First-principles data

MgNiBN [P4/nmm, #129]
functional: r2SCAN meta-GGA
quadrupole coupling size (Ni): 24.1 MHz
highest NQR line (Ni): 12.0 MHz
field gradient Vzz (B): -2.31 ×10²¹ V/m²
field gradient's asymmetry (B): 0.00
quadrupole coupling size (B): 2.27 MHz
highest NQR line (B): 1.13 MHz